First-principles data

Crystal & Space group & Theory & Result \\
\hline
orthorhombic BaAl$_{2}$TiO$_{6}$ & Imm2, No. 44 & DFT (PBE) & conventional cell volume (Z = 2) 222.0 Å³ \\
monoclinic Li$_{5}$Ag$_{2}$CuMg$_{4}$Ge$_{4}$Te$_{16}$ & P2, No. 3 & DFT (r2SCAN) & unit cell volume (Z = 1) 1002 Å³ \\
tetragonal Y$_{2}$PtP$_{2}$S & P4/nmm, No. 129 & r2SCAN+rVV10 & unit cell volume (12 atoms) 239.3 Å³ \\
monoclinic Pt$_{3}$Ga$_{5}$Ge & C2/c, No. 15 & DFT (r2SCAN) & unit-cell volume 630.0 Å³; number of formula units Z 4; volume per atom 17.50 Å³ \\
hexagonal GdCo$_{3}$Al$_{2}$ & P6/mmm, No. 191 & DFT (r2SCAN) & unit cell volume 89.10 Å³; number of formula units Z 1; volume per atom 14.85 Å³ \\
scheelite lutetium orthovanadate & - & DFT (r2SCAN) & conventional cell volume 273.2 Å³; number of atoms in the cell 24 \\
tetragonal cuprous sulfide (Cu$_{2}$S) & P42$_{1}$2, No. 90 & r2SCAN+rVV10 & unit cell volume (6 atoms) 97.56 Å³ \\
ZnAl2TaS6 & Cm & r2SCAN+rVV10 & unit cell volume 2939 Å³; number of formula units Z 16 \\
cubic Hf$_{3}$SnO$_{8}$ & P$\bar{4}$3m, No. 215 & hybrid DFT (HSE06) & unit cell volume (Z = 1) 130.4 Å³ \\
spinel ZnFe2O4 & Fd-3m & r2SCAN+U & cell volume V 603.1 Å³; number of formula units Z 8; volume per atom 10.77 Å³ \\
rhombohedral Hf$_{3}$CN & R3m, No. 160 & DFT (r2SCAN) & cell volume (hexagonal axes, 15 atoms) 215.5 Å³ \\
orthorhombic NbTiMo$_{2}$ & Imm2, No. 44 & PET-OMAD-S (machine-learned potential) & unit-cell volume (Z = 2) 127.1 Å³ \\
rhombohedral Mg$_{8}$Ir$_{7}$VF$_{48}$ & R$\bar{3}$, No. 148 & DFT (r2SCAN) & conventional cell volume (hexagonal axes, Z = 3) 2388 Å³ \\
monoclinic La$_{3}$SnS$_{6}$ & Cm, No. 8 & r2SCAN+rVV10 & cell volume 1064 Å³; number of formula units Z 4 \\
rhombohedral SrPd$_{4}$GaSn$_{2}$ & R$\bar{3}$m, No. 166 & DFT (r2SCAN) & volume of the conventional unit cell (hexagonal axes) 486.0 Å³; number of atoms in the cell 24 \\
Ca4Mg3 & I4/mmm & DFT (r2SCAN) & unit cell volume (Z = 2) 467.3 Å³ \\
monoclinic CH$_{7}$N$_{7}$O$_{4}$ & Pc, No. 7 & rVV10 & volume of the unit cell 343.9 Å³; number of atoms in the cell 38 \\
orthorhombic MoW$_{2}$O$_{9}$ & Cmmm, No. 65 & DFT (PBE) & unit cell volume 366.4 Å³; number of formula units Z 2 \\
LiAgF2 & P63/mmc & DFT (PBEsol) & unit cell volume (8 atoms) 85.94 Å³; volume per atom 10.74 Å³ \\
rock-salt sodium hydride & - & DFT (PBE) & unit-cell volume (8 atoms) 114.3 Å³; volume per atom 14.29 Å³ \\
rock-salt ytterbium monosulfide & - & hybrid DFT (HSE06) & conventional cell volume 185.9 Å³; number of formula units Z 4 \\
monoclinic TaNbN & Cm, No. 8 & DFT (PBEsol) & volume of the conventional unit cell 236.6 Å³; number of formula units Z 6; volume per atom 13.15 Å³ \\
RhO2 & P42/mnm & MACE-MPA-0 (machine-learned potential) & unit cell volume 65.55 Å³; number of atoms in the cell 6 \\
hexagonal NbRhNi & P6$_{3}$/mmc, No. 194 & DFT (r2SCAN) & volume of the unit cell 83.27 Å³; number of formula units Z 2 \\
tetragonal Co$_{4}$Ni$_{3}$ & I4/mmm, No. 139 & DFT (PBEsol) & cell volume V 145.5 Å³; number of atoms in the cell 14 \\
cubic Sr$_{2}$AuAs & Fm$\bar{3}$m, No. 225 & DFT-LDA & volume of the unit cell (16 atoms) 406.3 Å³ \\
MgZnCo4O8 & F-43m & DFT (PBEsol) & cell volume 526.6 Å³; number of formula units Z 4; volume per atom 9.404 Å³ \\
rhombohedral BaMgTe$_{2}$ & R3m, No. 160 & DFT (PBEsol) & volume of the conventional unit cell (hexagonal axes) 393.9 Å³; number of formula units Z 3 \\
Cs3Sb2I9 & P-3m1 & r2SCAN0 & unit cell volume 660.1 Å³; number of atoms in the cell 14 \\
HgMn6S7 & I-4m2 & DFT (PBEsol) & unit cell volume (28 atoms) 602.1 Å³ \\
BaCaPCl & R3m & DFT (r2SCAN) & unit cell volume (hexagonal axes, Z = 3) 364.9 Å³ \\
orthorhombic CsNaTa$_{2}$O$_{6}$ & Amm2, No. 38 & r2SCAN+rVV10 & cell volume V 262.8 Å³; number of atoms in the cell 20; volume per atom 13.14 Å³ \\